orthoferrite EuFeO$_{3}$ | PBEsol+U | electronic part of the relative permittivity (ε$_{el}$) 6.61 | ionic dielectric constant ε$_{ion}$ 22.6 | refractive index (RI) 2.57 | birefringence 0.060 | reflectivity below the band gap 0.193 | clamped-ion polarisability 8.95 Å³ per formula unit
Y$_{2}$CoIr$_{3}$P$_{4}$ (space group P$\bar{4}$m2, tetragonal) | r2SCAN | avg. Bader vol. (Y) 14.2 Å^3 | avg. Bader vol. (Co) 12.6 Å^3 | avg. Bader vol. (Ir) 19.2 Å^3 | avg. Bader vol. (P) 14.8 Å^3
WTe2 on PtSeTe | r2SCAN+rVV10 | interface binding energy 15.73 meV Å⁻² | d$_{interlayer}$ 3.869 Å | dipole-induced potential step at the interface -0.09 eV
Cu$_{2}$BeSiSe$_{4}$ (space group I$\bar{4}$2m, tetragonal) | r2SCAN with spin–orbit coupling (remark: The undoped crystal's own electrons and holes change the coefficient by 10 μV/K or more up to 10¹⁸ per cm³ at 900 K, and the second set's often at heavier doping and lower temperature too. Those values hang on the gap, and on giving electrons and holes the same relaxation time. r2SCAN usually makes a gap too narrow. HSE06 gives these bands a gap of 1.63 eV) | σ/τ at zero doping and T = 600 K 0.00058 ×10¹⁸ per Ω m s | σ/τ at zero doping and T = 900 K 0.026 ×10¹⁸ per Ω m s
Al$_{2}$Se$_{3}$ (space group Cc, monoclinic) | phonons at Γ and the response to a field (r2SCAN) | relative permittivity ε$_{r}$ (static, AMSET input) 8.4 | effective POP energy 32 meV
BaMg$_{2}$Ge$_{2}$ (space group I4/mmm, tetragonal) | r2SCAN | ⟨v_F²⟩^(1/2) 0.47 ×10⁶ m/s | density of states at the Fermi level for both spins 0.16 per eV per atom | EPC constant λ 0.22 | λ$_{tr}$ 0.22 | λ$_{tr}$-weighted median phonon energy 11 meV | median phonon energy weighted by contribution to the resistivity at 77 K 10 meV
Mg$_{2}$GaPN$_{4}$ (space group Pmn2$_{1}$, orthorhombic), C at the N position, Wyckoff position 4b at (0.22, 0.81, 0.09), most favourable chemical potential limit for the defect | r2SCAN with HSE06 band edges | formation energy E$_{f}$ of the defect with charge 0 for a Fermi level at the top of the valence band 2.32 eV | formation energy E$_{f}$ of the defect with charge -1 for a Fermi level at the top of the valence band 4.17 eV
CrSb(0001)/CdCN$_{2}$(01$\bar{1}$2) interface | r2SCAN+rVV10 | d$_{min}$ (film–substrate) 1.97 Å | interfacial dipole shift -0.14 eV
NbVRh$_{2}$ (space group P4/mmm, tetragonal) | r2SCAN | orbital-resolved DOS at E$_{F}$ for Nb 4d (eV⁻¹ per Nb atom) 0.65 | orbital-resolved DOS at E$_{F}$ for V 3d (eV⁻¹ per V atom) 0.81 | orbital-resolved DOS at E$_{F}$ for Rh 4d (eV⁻¹ per Rh atom) 0.26
Li$_{5}$NbO$_{5}$ (space group C2/m, monoclinic), (110) face, half a layer of O termination above 2 Li, from the bulk band edges | HSE06 | E$_{vac}$ − E$_{CBM}$ 1.99 eV
C$_{12}$H$_{20}$N$_{6}$O$_{8}$S$_{2}$Zn (space group C2/m, monoclinic) | r2SCAN+rVV10 | 2p orbital population per N atom (occupied states) 2.8 | occupied N 2p band center relative to the valence band maximum -5.41 eV | 1s orbital population per H atom (occupied states) 0.5 | occupied H 1s band center relative to the valence band maximum -6.54 eV | 3p orbital population per S atom (occupied states) 4.3 | occupied S 3p band center relative to the valence band maximum -1.57 eV
Ti$_{4}$TaC$_{4}$ (space group I4/m, tetragonal) | HSE06 | lowest ω$_{opt}$(Γ) (< 0 if imaginary) 146.0 cm-1
VCuZn$_{6}$ (space group P4/mmm, tetragonal) | r2SCAN | g(E$_{F}$) 0.41 per eV per atom
HfTiAu (space group P4/nmm, tetragonal) | r2SCAN | ω$_{p}$ 2.90 eV | RMS Fermi velocity 3.45 ×10⁵ m/s | figure of merit ρ$_{0λ}$ 21.0 ×10⁻¹⁶ Ω m² | plasma frequency along the direction where it is lowest 2.80 eV | largest intraband plasma frequency 2.94 eV | resistivity–mean free path product along the best axis 19.6 ×10⁻¹⁶ Ω m²
Ba$_{2}$MgPt$_{2}$In$_{3}$ (space group Cm, monoclinic) | r2SCAN | ω$_{p}$ 3.05 eV | RMS Fermi velocity 4.67 ×10⁵ m/s | figure of merit ρ$_{0λ}$ 26.2 ×10⁻¹⁶ Ω m² | plasma frequency along the direction where it is lowest 2.56 eV | largest intraband plasma frequency 3.61 eV | resistivity–mean free path product along the best axis 19.5 ×10⁻¹⁶ Ω m²
BaMg$_{3}$Zn$_{2}$ (space group P6/mmm, hexagonal) | r2SCAN | bandwidth of hyperbolic dispersion 0.00 eV | average interband dielectric loss factor ε″ over the 800–2500 nm band 54